With HSE06, we obtain for wurtzite-stannite Cu<sub>2</sub>ZnSiSe<sub>4</sub> a cell volume (Z = 2) of 344.5 Å³ and a volume per atom of 21.53 Å³. With MACE-MPA-0 (machine-learned potential), we obtain for Cu<sub>2</sub>SnGeO<sub>6</sub> (space group R3, no. 146) a volume of the unit cell (hexagonal axes) of 328.7 Å³ and a number of formula units Z of 3. Calculations on Sc2In2S (space group R-3m) with r2SCAN yield a unit cell volume (hexagonal axes, Z = 3) of 338.7 Å³. Calculations on Al<sub>4</sub>Sb<sub>3</sub>Bi (space group P-4m2, no. 115) with SevenNet-0+D3(BJ) (machine-learned potential) yield a unit cell volume of 239.2 Å³, a number of formula units Z of 1 and a volume per atom of 29.90 Å³. With r2SCAN+U, we obtain for GeMoO<sub>4</sub> (space group P2<sub>1</sub>/c, no. 14) a volume of the conventional unit cell (Z = 2) of 125.0 Å³. Calculations on Hf5CN4 (space group R-3m) with PBE yield a conventional cell volume (hexagonal axes) of 355.5 Å³ and a number of formula units Z of 3. Calculations on Y<sub>2</sub>Au<sub>4</sub>Al<sub>3</sub> (space group Cmce, no. 64) with r2SCAN yield a conventional cell volume (Z = 4) of 689.8 Å³. With EAM (force field), we obtain for Ni<sub>7</sub>Au (space group Fm-3m, no. 225) a volume of the unit cell (Z = 4) of 372.3 Å³.